Task: estimate the r²SCAN+rVV10 result for tetragonal PuCs2Cl4 [No. 139].
Answer: magnetisation 0.27 T and spin polarisation at Fermi level 98 %

Task: estimate the r2SCAN meta-GGA result for orthorhombic Pt14PdCo [No. 38].
Answer: sizes of spin moments (with spin-orbit coupling, Co) 2.37 μB

Task: estimate the PBEsol0 result for rhombohedral Ba4N2FI [No. 166].
Answer: lowest optical phonon at the zone centre (negative if imaginary) 26.99 cm⁻¹

Q: What does r2SCAN meta-GGA give for Ga3Al [I4/mmm]?
A: The volume is 17.2 Å³/atom.

Q: What does r²SCAN+rVV10 give for orthorhombic Bi3Ba2 [No. 71]?
A: The percent change of axes for 1 percent of volume (a) is 0.33, the percent change of axes for 1 percent of volume (b) is 0.32 and the percent change of axes for 1 percent of volume (c) is 0.35.

Q: What does r2SCAN meta-GGA give for cubic CrSbSe [No. 198]?
A: The mean spins with what they induce (Cr) is 3 μB.

Task: estimate the r²SCAN+rVV10 result for orthorhombic GeSeBr2 [No. 52].
Answer: energy above hull 12 meV/atom, cohesive energy 2.95 eV/atom and density 4.12 g/cm³

Q: What does r²SCAN+rVV10 give for tetragonal BaZrN2(001) on top of hexagonal MoTe2(0001)?
A: The work of separation is 0.479 J/m², the shortest distance across is 3.65 Å and the interface dipole is -1.68 eV.

Q: What does r2SCAN meta-GGA give for monoclinic GaPt4Si3 [No. 6]?
A: The states at the Fermi level is 0.20 per eV per atom.

Q: What does RPA+ on r²SCAN's orbitals give for Ge interstitial migration in Si (+2 charge state) (remark: In r2SCAN, at the highest saddle, a mostly empty level lies below the host's valence edge, so the defect may not quite hold this charge there; r2SCAN's gap at that k-point is only 0.28 eV in one structure, and the RPA is unsure at small gaps)?
A: The migration barrier (in all three dimensions) is 1.33 eV.

Q: What does r²SCAN+rVV10 give for tetragonal WO3(001) on top of TiO2(112) [I4_1/amd]?
A: The work of separation is 1.30 J/m², the shortest distance across is 1.95 Å and the interface dipole is -0.30 eV.

Task: estimate the r²SCAN+rVV10 result for a-C0.85H0.15 (3.318 g/cc) (remark: a learned potential made the glass).
Answer: Young's modulus 881.310 GPa, mean coordination 3.898, mean bond length 1.503 Å, formation energy 0.560 eV/atom and pressure 40.965 GPa

Q: What does r²SCAN+rVV10 give for monoclinic In2Zn2Te5 [No. 5]?
A: The density is 5.70 g/cm³, the energy above competing phases is 14 meV/atom and the cohesive energy is 2.83 eV/atom.

Q: What does r²SCAN+U give for triclinic VZnO3 [No. 2]?
A: The formation energy is -2.07 eV/atom.

Q: What does r2SCAN meta-GGA give for NiRh4IrGa2 [P4/mmm]?
A: The largest spin moment within a sphere is 0.81 μB.

Q: What does HSE06 hybrid DFT give for the neutral point defect V_Na in monoclinic PtNaRbAs2 [No. 15] (30-atom supercell)?
A: The calculated widest gap near the Fermi level is 1.218 eV and the calculated gap between filled and empty levels is 0.000 eV.

Q: What does r²SCAN+SOC give for hexagonal PbCuPr [No. 194] (remark: The undoped crystal's own electrons and holes change the coefficient by 10 μV/K or more up to 10²¹ per cm³ at 300 K, up to 10²¹ at 600 K and up to 10²¹ at 900 K, and the second set's often at heavier doping and lower temperature too. Those values, of which some even have their sign reversed, hang on the overlap, and on giving electrons and holes the same relaxation time. r2SCAN can close a real gap. In the DFT code and without spin-orbit coupling, HSE06 gives these bands no gap)?
A: The undoped Seebeck coefficient (a, 300 K) is -9 μV/K, the undoped Seebeck coefficient (a, 600 K) is -19 μV/K, the undoped Seebeck coefficient (a, 900 K) is -24 μV/K, the undoped Seebeck coefficient (c, 300 K) is 5 μV/K, the undoped Seebeck coefficient (c, 600 K) is -1 μV/K and the undoped Seebeck coefficient (c, 900 K) is -14 μV/K.

Q: What does r²SCAN+rVV10 give for orthorhombic GaBeI3 [No. 40]?
A: The field gradient Vzz (Be) is -0.33 ×10²¹ V/m², the field gradient's asymmetry (Be) is 0.31, the quadrupole coupling size (Be) is 0.418 MHz, the highest NQR line (Be) is 0.212 MHz, the field gradient Vzz (Ga) is -1.22 ×10²¹ V/m² and the field gradient's asymmetry (Ga) is 0.45.

Q: What does r²SCAN+SOC give for hole-type charge carriers in trigonal ordered In0.25Ga0.75N [No. 156] (remark: The undoped crystal's own electrons and holes change the coefficient by 10 μV/K or more up to 10¹⁸ per cm³ at 900 K, and the second set's often at heavier doping and lower temperature too. Those values hang on the gap, and on giving electrons and holes the same relaxation time. r2SCAN usually makes a gap too narrow. HSE06 gives these bands a gap of 1.85 eV)?
A: The highest power factor over relaxation time (300 K) is 11 ×10¹⁰ W/(m K² s), the highest power factor over relaxation time (600 K) is 21 ×10¹⁰ W/(m K² s) and the highest power factor over relaxation time (900 K) is 30 ×10¹⁰ W/(m K² s).

Task: estimate the r²SCAN+rVV10 with HSE06 band edges result for the point defect Te_i in cubic ordered CdTe0.75Se0.25 [No. 215].
Answer: transition level above valence band (+2/+1) 0.13 eV, transition level below conduction band (+2/+1) 1.31 eV, transition level above valence band (+1/0) 0.29 eV and transition level below conduction band (+1/0) 1.15 eV

Task: estimate the DFT (PBEsol) result for orthorhombic MgP2 [No. 33].
Answer: lowest optical phonon at the zone centre (negative if imaginary) 61.06 cm⁻¹, mean electronic relative permittivity 7.884, mean lattice thermal conductivity at 300 K 9.021 W/(m K), mean lattice thermal conductivity at 300 K with a single isotope of each element 9.090 W/(m K) and long-wavelength refractive index (mean over directions) 2.808

Task: estimate the HSE06 hybrid DFT result for Mg3BeCd2Se6 [P1].
Answer: calculated band gap 2.85 eV

Q: What does HSE06 hybrid DFT give for Sc4Au2TlCd [P4/mmm] (1 + 1 superlattice)?
A: The formation energy is -0.61 eV/atom.

Q: What does r2SCAN meta-GGA give for orthorhombic In3Zn2Sr3 [No. 63]?
A: The field gradient Vzz (Zn) is 3.33 ×10²¹ V/m², the field gradient's asymmetry (Zn) is 0.03, the quadrupole coupling size (Zn) is 9.82 MHz and the highest NQR line (Zn) is 2.95 MHz.

Q: What does r2SCAN meta-GGA give for BaYbSi4N7 [P63mc]?
A: The volume is 11.9 Å³/atom.

Task: estimate the r2SCAN meta-GGA result for monoclinic InPt2Si2 [No. 12].
Answer: colour CIELAB (L*) 77, colour CIELAB (a*) -3, colour CIELAB (b*) 1 and colour CIELAB (C*) 3

Q: What does r²SCAN+rVV10 give for Al3AsSe3 [Cm]?
A: The energy above hull is 13 meV/atom, the cohesive energy is 4.07 eV/atom and the density is 3.86 g/cm³.

Q: What does r2SCAN meta-GGA give for hexagonal Sc3SiN2 [No. 194]?
A: The absorption of a small sphere in water (400 to 700 nm) is 23 μm²/μm³ and the absorption of a small sphere in water (700 to 1350 nm) is 5.8 μm²/μm³.

Q: What does DFT (PBEsol) give for Cs3TaSe4 [I-42m] (at 1.5 GPa)?
A: The hole mass (harmonic mean over directions) is 1.579 m_e.

Task: estimate the PET-OMAD-S (machine-learned potential) result for cubic TaAlO4 [No. 216] (with the lattice vectors of AlVO4).
Answer: lowest optical phonon at the zone centre (negative if imaginary) -218.0 cm⁻¹

Task: estimate the r2SCAN meta-GGA result for tetragonal Ni2Ce3B2N3 [No. 139].
Answer: resistivity times mean free path along worst axis 30.7 ×10⁻¹⁶ Ω m² and spin polarisation of current -47 %

Task: estimate the DFT-LDA result for monoclinic CaGe4O9 [No. 5] (-1% equibiaxial strain in (010)).
Answer: energy relative to the unstrained cell 1.735 meV/atom and mean in-plane stress, positive in tension -2.419 GPa